SiH [P-3m1]; r2SCAN+rVV10 and r2SCAN; vibrational frequency with the highest IR intensity 509 cm-1; intensity of the strongest IR band 270 km/mol; infrared intensity sum 410 km/mol; maximum polar-mode LO frequency ω_LO 2185 cm-1
LaP3O9·3H2O [P-6]; r2SCAN meta-GGA; vibrational frequency with the highest IR intensity 1024 cm-1; intensity of the strongest IR band 3485 km/mol; infrared intensity sum 15577 km/mol; maximum polar-mode LO frequency ω_LO 3738 cm-1
Pb2(HF2)(PF6)F2 [P-1]; r2SCAN+rVV10 and r2SCAN; vibrational frequency with the highest IR intensity 1472 cm-1; intensity of the strongest IR band 3959 km/mol; infrared intensity sum 9088 km/mol; maximum polar-mode LO frequency ω_LO 1625 cm-1
orthorhombic GeS2 [Fdd2]; r2SCAN+rVV10 and r2SCAN; vibrational frequency with the highest IR intensity 366 cm-1; intensity of the strongest IR band 165 km/mol; infrared intensity sum 786 km/mol; maximum polar-mode LO frequency ω_LO 442 cm-1
Sr2CrTaO6 [I4/m]; r2SCAN+U and HSE06; vibrational frequency with the highest IR intensity 584 cm-1; intensity of the strongest IR band 3357 km/mol; infrared intensity sum 12033 km/mol; maximum polar-mode LO frequency ω_LO 781 cm-1
C2H8Cl2MnN4O2 [Iba2]; r2SCAN+rVV10 and HSE06; vibrational frequency with the highest IR intensity 3359 cm-1; intensity of the strongest IR band 1652 km/mol; infrared intensity sum 12075 km/mol; maximum polar-mode LO frequency ω_LO 3642 cm-1
europium aluminum borate [C2]; r2SCAN and HSE06; vibrational frequency with the highest IR intensity 1233 cm-1; intensity of the strongest IR band 2584 km/mol; infrared intensity sum 18484 km/mol; maximum polar-mode LO frequency ω_LO 1485 cm-1
Mg4B6O13 [I-43m]; r2SCAN meta-GGA; vibrational frequency with the highest IR intensity 897 cm-1; intensity of the strongest IR band 12732 km/mol; infrared intensity sum 19779 km/mol; maximum polar-mode LO frequency ω_LO 1194 cm-1
Nowotny–Juza lithium zinc arsenide; r2SCAN meta-GGA; vibrational frequency with the highest IR intensity 333 cm-1; intensity of the strongest IR band 527 km/mol; infrared intensity sum 939 km/mol; maximum polar-mode LO frequency ω_LO 361 cm-1
LiY3Si2O8F2 [C2/c]; r2SCAN meta-GGA; vibrational frequency with the highest IR intensity 913 cm-1; intensity of the strongest IR band 1365 km/mol; infrared intensity sum 10769 km/mol; maximum polar-mode LO frequency ω_LO 1026 cm-1
nabimusaite (KCa12Si4O18(SO4)2F); r2SCAN meta-GGA; vibrational frequency with the highest IR intensity 951 cm-1; intensity of the strongest IR band 4060 km/mol; infrared intensity sum 27594 km/mol; maximum polar-mode LO frequency ω_LO 1169 cm-1
Pb2InI5 [I4/mcm]; r2SCAN+rVV10 and r2SCAN; vibrational frequency with the highest IR intensity 10 cm-1; intensity of the strongest IR band 565 km/mol; infrared intensity sum 1163 km/mol; maximum polar-mode LO frequency ω_LO 120 cm-1
clinopyroxene ZnSiO3 [C2/c]; r2SCAN meta-GGA; vibrational frequency with the highest IR intensity 895 cm-1; intensity of the strongest IR band 730 km/mol; infrared intensity sum 3458 km/mol; maximum polar-mode LO frequency ω_LO 1125 cm-1
HfGeO4 [I41/amd]; r2SCAN meta-GGA; vibrational frequency with the highest IR intensity 717 cm-1; intensity of the strongest IR band 1991 km/mol; infrared intensity sum 5045 km/mol; maximum polar-mode LO frequency ω_LO 905 cm-1
Ag2HgSiS4 [I-42m]; r2SCAN meta-GGA; vibrational frequency with the highest IR intensity 469 cm-1; intensity of the strongest IR band 1618 km/mol; infrared intensity sum 2831 km/mol; maximum polar-mode LO frequency ω_LO 523 cm-1
Gd3MnGaS7 [P63]; r2SCAN and HSE06; vibrational frequency with the highest IR intensity 204 cm-1; intensity of the strongest IR band 1062 km/mol; infrared intensity sum 5590 km/mol; maximum polar-mode LO frequency ω_LO 397 cm-1
rubidium perbromate [Pnma]; r2SCAN meta-GGA; vibrational frequency with the highest IR intensity 872 cm-1; intensity of the strongest IR band 335 km/mol; infrared intensity sum 1296 km/mol; maximum polar-mode LO frequency ω_LO 931 cm-1
YSc2N3 [Immm]; r2SCAN meta-GGA; vibrational frequency with the highest IR intensity 226 cm-1; intensity of the strongest IR band 4237 km/mol; infrared intensity sum 14118 km/mol; maximum polar-mode LO frequency ω_LO 631 cm-1
Gd5Lu3O12 [I212121]; r2SCAN and HSE06; vibrational frequency with the highest IR intensity 293 cm-1; intensity of the strongest IR band 2053 km/mol; infrared intensity sum 15879 km/mol; maximum polar-mode LO frequency ω_LO 604 cm-1
HoSI [Pmmn]; r2SCAN+rVV10 and r2SCAN; vibrational frequency with the highest IR intensity 249 cm-1; intensity of the strongest IR band 481 km/mol; infrared intensity sum 907 km/mol; maximum polar-mode LO frequency ω_LO 339 cm-1
Al5C3N [P63/mmc]; r2SCAN meta-GGA; vibrational frequency with the highest IR intensity 759 cm-1; intensity of the strongest IR band 3545 km/mol; infrared intensity sum 13555 km/mol; maximum polar-mode LO frequency ω_LO 893 cm-1
Zr2MoO6 [P-1]; r2SCAN+U and HSE06; vibrational frequency with the highest IR intensity 386 cm-1; intensity of the strongest IR band 2477 km/mol; infrared intensity sum 11970 km/mol; maximum polar-mode LO frequency ω_LO 781 cm-1
SrCaGe [Pnma]; r2SCAN meta-GGA; vibrational frequency with the highest IR intensity 98 cm-1; intensity of the strongest IR band 194 km/mol; infrared intensity sum 945 km/mol; maximum polar-mode LO frequency ω_LO 209 cm-1
Ni5O6 [C2/m]; r2SCAN+U and HSE06; vibrational frequency with the highest IR intensity 533 cm-1; intensity of the strongest IR band 1518 km/mol; infrared intensity sum 5573 km/mol; maximum polar-mode LO frequency ω_LO 642 cm-1